Simulation summary

Compound  Theory  Remark  Result
Ba$_{0.5}$Pb$_{0.5}$Zr$_{0.25}$Hf$_{0.75}$O$_{3}$–SrZrO$_{3}$ heterointerface on BaSnO$_{3}$(001)  a dielectric-dependent hybrid+SOC  this method failed a lab check: barrier for electrons  conduction band lineup (second layer measured from the first layer) 0.622 eV
SiGe (Ge content 65.625%)–SiGe (Ge content 25%) heterointerface on Si$_{0.75}$Ge$_{0.25}$(001)  HSE06+SOC  -  conduction band lineup (second layer measured from the first layer) -0.191 eV; valence band lineup (first layer measured from the second layer) 0.422 eV; theoretical energy gap of the first layer 0.789 eV; theoretical energy gap of the second layer 1.020 eV
Ba$_{0.5}$Sr$_{0.5}$Zr$_{0.75}$Hf$_{0.25}$O$_{3}$–Ba$_{0.5}$Ca$_{0.5}$Zr$_{0.75}$Ge$_{0.25}$O$_{3}$ heterointerface on Ba$_{0.5}$Sr$_{0.5}$Zr$_{0.75}$Hf$_{0.25}$O$_{3}$(001)  a dielectric-dependent hybrid+SOC  this method failed a lab check: barrier for electrons  conduction band lineup (second layer measured from the first layer) 0.106 eV
BaTiO$_{3}$–BiScO$_{3}$ heterointerface on BiScO$_{3}$(001)  a dielectric-dependent hybrid+SOC  this method failed a lab check: barrier for electrons  conduction band lineup (second layer measured from the first layer) 0.935 eV
InGaSb (In content 62.5%)–InAsSb (Sb content 56.25%) heterointerface on In$_{0.625}$Ga$_{0.375}$Sb(001)  HSE06+SOC  a layer has next to no gap  conduction band lineup (second layer measured from the first layer) -0.327 eV; valence band lineup (first layer measured from the second layer) 0.169 eV; theoretical energy gap of the first layer 0.127 eV; theoretical energy gap of the second layer -0.031 eV
GeSn (Sn content 6.25%)–SiGe (Ge content 46.875%) heterointerface on Si$_{0.25}$Ge$_{0.75}$(001)  HSE06+SOC  -  conduction band lineup (second layer measured from the first layer) -0.273 eV; valence band lineup (first layer measured from the second layer) 0.560 eV; theoretical energy gap of the first layer 0.521 eV; theoretical energy gap of the second layer 0.807 eV
CdTe–Hg$_{0.625}$Mg$_{0.375}$S$_{0.125}$Te$_{0.875}$ heterointerface on Cd$_{0.9375}$Mg$_{0.0625}$Te(001)  HSE06+SOC  -  conduction band lineup (second layer measured from the first layer) -0.529 eV; valence band lineup (first layer measured from the second layer) -0.078 eV; theoretical energy gap of the first layer 1.267 eV; theoretical energy gap of the second layer 0.661 eV
MgSSe (Se content 43.75%)–Hg$_{0.5625}$Zn$_{0.4375}$S$_{0.8125}$Te$_{0.1875}$ heterointerface on InP(001)  HSE06+SOC  -  conduction band lineup (second layer measured from the first layer) -1.66 eV; valence band lineup (first layer measured from the second layer) -1.20 eV; theoretical energy gap of the first layer 3.81 eV; theoretical energy gap of the second layer 0.953 eV
Ba0.5Sr0.5Zr0.25Hf0.75O3/SrHfO3 on Ba0.5Sr0.5Zr0.25Hf0.75O3(001)  a dielectric-dependent hybrid+SOC  this method failed a lab check: barrier for electrons  conduction band lineup (second layer measured from the first layer) 0.453 eV
Al0.6875Ga0.3125As/Al0.0625Ga0.9375As on GaAs(001)  HSE06+SOC  -  conduction band lineup (second layer measured from the first layer) -0.220 eV; valence band lineup (first layer measured from the second layer) -0.361 eV; theoretical energy gap of the first layer 1.95 eV; theoretical energy gap of the second layer 1.37 eV
In$_{0.25}$Al$_{0.0625}$Ga$_{0.6875}$As$_{0.5}$P$_{0.5}$–AlAsP (P content 6.25%) heterointerface on GaAs(001)  HSE06+SOC  -  conduction band lineup (second layer measured from the first layer) -0.013 eV; valence band lineup (first layer measured from the second layer) 0.371 eV; theoretical energy gap of the first layer 1.629 eV; theoretical energy gap of the second layer 1.987 eV
SrHfO$_{3}$–La$_{0.5}$Bi$_{0.5}$Ga$_{0.5}$In$_{0.5}$O$_{3}$ heterointerface on SrHfO$_{3}$(001)  a dielectric-dependent hybrid+SOC  this method failed a lab check: barrier for electrons  conduction band lineup (second layer measured from the first layer) -1.573 eV
AlAs0.0625Sb0.9375/Al0.625Ga0.375As0.125Sb0.875 on GaSb(001)  HSE06+SOC  -  conduction band lineup (second layer measured from the first layer) -0.012 eV; valence band lineup (first layer measured from the second layer) -0.165 eV; theoretical energy gap of the first layer 1.502 eV; theoretical energy gap of the second layer 1.325 eV
InAs–GaPSb (Sb content 87.5%) heterointerface on InAs(001)  HSE06+SOC  -  conduction band lineup (second layer measured from the first layer) 0.786 eV; valence band lineup (first layer measured from the second layer) -0.544 eV; theoretical energy gap of the first layer 0.300 eV; theoretical energy gap of the second layer 0.543 eV
CdSeTe (Te content 25%)–CdSe heterointerface on CdSe(110)  HSE06+SOC  -  conduction band lineup (second layer measured from the first layer) -0.143 eV; valence band lineup (first layer measured from the second layer) 0.370 eV; theoretical energy gap of the first layer 1.160 eV; theoretical energy gap of the second layer 1.387 eV
In$_{0.4375}$Al$_{0.25}$Ga$_{0.3125}$As$_{0.4375}$Sb$_{0.5625}$–GaSb heterointerface on GaSb(001)  HSE06+SOC  -  conduction band lineup (second layer measured from the first layer) 0.242 eV; valence band lineup (first layer measured from the second layer) -0.314 eV; theoretical energy gap of the first layer 0.661 eV; theoretical energy gap of the second layer 0.589 eV
Al0.1875Ga0.8125As0.875P0.125/GaAs0.5625P0.4375 on GaAs(110)  HSE06+SOC  -  conduction band lineup (second layer measured from the first layer) -0.020 eV; valence band lineup (first layer measured from the second layer) -0.004 eV; theoretical energy gap of the first layer 1.615 eV; theoretical energy gap of the second layer 1.591 eV
GaPSb (Sb content 93.75%)–InAs heterointerface on GaSb(001)  HSE06+SOC  -  conduction band lineup (second layer measured from the first layer) -0.810 eV; valence band lineup (first layer measured from the second layer) 0.544 eV; theoretical energy gap of the first layer 0.529 eV; theoretical energy gap of the second layer 0.263 eV
β-Ga$_{2}$O$_{3}$–β-Al$_{1.25}$In$_{0.25}$Ga$_{0.5}$O$_{3}$ heterointerface on β-Ga$_{2}$O$_{3}$(001)  a dielectric-dependent hybrid+SOC  -  conduction band lineup (second layer measured from the first layer) 0.651 eV; theoretical energy gap of the first layer 5.04 eV; theoretical energy gap of the second layer 5.92 eV
InAlAs (In content 12.5%)–InGaAs (In content 43.75%) heterointerface on GaAs(001)  HSE06+SOC  -  conduction band lineup (second layer measured from the first layer) -0.506 eV; valence band lineup (first layer measured from the second layer) -0.578 eV; theoretical energy gap of the first layer 1.869 eV; theoretical energy gap of the second layer 0.784 eV
Si–SiGe (Ge content 15.625%) heterointerface on Si(110)  HSE06+SOC  -  conduction band lineup (second layer measured from the first layer) 0.0413 eV; valence band lineup (first layer measured from the second layer) -0.171 eV; theoretical energy gap of the first layer 1.12 eV; theoretical energy gap of the second layer 0.993 eV
InGaP (In content 68.75%)–In$_{0.375}$Ga$_{0.625}$As$_{0.0625}$P$_{0.9375}$ heterointerface on AlAs$_{0.9375}$Sb$_{0.0625}$(001)  HSE06+SOC  -  conduction band lineup (second layer measured from the first layer) 0.185 eV; valence band lineup (first layer measured from the second layer) -0.056 eV; theoretical energy gap of the first layer 1.653 eV; theoretical energy gap of the second layer 1.781 eV
Si$_{0.53125}$Ge$_{0.40625}$Sn$_{0.0625}$–Si heterointerface on Si(110)  HSE06+SOC  -  conduction band lineup (second layer measured from the first layer) 0.0587 eV; valence band lineup (first layer measured from the second layer) 0.652 eV; theoretical energy gap of the first layer 0.412 eV; theoretical energy gap of the second layer 1.12 eV
Si0.59375Ge0.40625/Ge on Si0.25Ge0.75(001)  HSE06+SOC  -  conduction band lineup (second layer measured from the first layer) 0.391 eV; valence band lineup (first layer measured from the second layer) -0.459 eV; theoretical energy gap of the first layer 0.772 eV; theoretical energy gap of the second layer 0.704 eV